DFT results

Calculations on Sr2PtH4 in I4/mmm (-1% biaxial strain in the (001) plane) with SevenNet-l3i5 (machine-learned potential) yield a mean atomic volume of 15 Å^3/atom.